Simulation summary

Rb3MgH5 in I4/mcm, Au substituting for Mg, 1 in 4
functional: DFT-r2SCAN
lattice constant a: 7.932 Å
lattice parameter c: 12.28 Å
average nearest-neighbor distance at the 4-coordinate dopant site: 1.685 Å
change in average atomic volume: 1.022 %

Pb7O4(BO3)Br3 in No. 15
functional: r2SCAN+D4
lattice constant a: 16.317 Å
b-axis length: 8.942 Å
lattice parameter c: 21.371 Å
lattice angle β: 98.09 degrees

MgTi4SnC2 in P-6m2, Pb substituting for Sn, 1 in 4
functional: DFT-r2SCAN
lattice constant a: 3.142 Å
lattice parameter c: 14.32 Å
average nearest-neighbor distance at the 12-coordinate dopant site: 3.063 Å
change in average atomic volume: 0.591 %

magnesium aluminate in No. 141, point defect Mn(Mg), 1 out of 4
functional: DFT-HSE06
lattice constant a: 5.734 Å
lattice parameter c: 8.110 Å
average nearest-neighbor distance at the 4-coordinate dopant site: 1.995 Å
change in average atomic volume: 1.155 %

Ru2Ni6Si3Ge in Pm, +0.5% biaxial strain in the (100) plane
functional: DFT-r2SCAN
lattice constant a: 5.541 Å
b-axis length: 3.631 Å
lattice parameter c: 6.990 Å
density: 8.399 g cm⁻³
mean nearest-neighbor separation: 2.302 Å
smallest first-neighbour distance of silicon: 2.237 Å

barium zincate in No. 63
functional: DFT-HSE06
lattice constant a: 3.477 Å
b-axis length: 11.98 Å
lattice parameter c: 5.977 Å
density: 6.261 g cm⁻³
mean nearest-neighbor separation: 2.179 Å
smallest first-neighbour distance of barium: 2.745 Å

Rh4P4Se3S in No. 146
functional: DFT-HSE06
lattice constant a: 8.108 Å
lattice parameter c: 9.997 Å
density: 7.042 g cm⁻³
mean nearest-neighbor separation: 2.280 Å

kagome Fe3Sn2 in No. 166
functional: vdW-DF-cx
lattice constant a: 5.261 Å
lattice parameter c: 19.470 Å
measured: a = 5.344, c = 19.845 Å (rhombohedral)

lead diselenide in No. 140, point defect S(Se), 1 out of 16
functional: DFT-r2SCAN
lattice constant a: 6.456 Å
lattice parameter c: 7.793 Å
average distance from the dopant site to its nearest neighbor: 2.244 Å
change in average atomic volume: -0.790 %

Ti6In2N in Fm-3m
functional: DFT-r2SCAN
lattice constant a: 8.339 Å
density: 6.080 g cm⁻³
mean nearest-neighbor separation: 2.308 Å
shortest interatomic distance: 2.125 Å

tungsten oxytetrafluoride in No. 2
functional: DFT-PBEsol
remark: it relaxed far from the starting structure
lattice constant a: 5.788 Å
b-axis length: 9.097 Å
lattice parameter c: 9.161 Å
unit cell angle ∠(b, c): 110.72 degrees
lattice angle β: 91.56 degrees
unit cell angle ∠(a, b): 91.04 degrees

Ca3MgZn2N2As2 in No. 6
functional: DFT-r2SCAN
lattice constant a: 6.640 Å
b-axis length: 3.765 Å
lattice parameter c: 7.754 Å
density: 4.062 g cm⁻³
mean nearest-neighbor separation: 2.192 Å
cell angle beta (conventional cell): 107.1 degrees